DFT results

Calculations on Sn4MgS5 [No. 166] with HSE06 hybrid DFT yield a unit cell volume (hexagonal axes, Z = 3) of 697.8 Å³ and a volume per atom of 23.26 Å³. Calculations on Sc6Ga5Al [Immm] with r2SCAN meta-GGA yield a cell volume of 449.3 Å³, a number of atoms in the cell of 24 and a volume per atom of 18.72 Å³.